Calculated properties

Crystal  Symmetry  Method  Theoretical onset above band gap [eV]  Onset of direct absorption at 10 per μm [eV]  Direct absorption at 589 nm [per μm]  Efficiency of an ideal solar cell 0.5 μm thick by direct absorption [%]
SrV3O8  C2/m  r2SCAN+U shifted to the HSE06 gap  0.35  4.31  0.00  3.7
HgPa2F9  P6/mmm  r2SCAN shifted to the HSE06 gap  0.06  0.38  1.4  3.3
Pb2TeI2  P-3m1  r2SCAN shifted to the HSE06 gap + SOC  0.08  2.04  15  30.3
KCr5Se8  C2/m  r2SCAN shifted to the HSE06 gap  0.30  1.40  29  22.3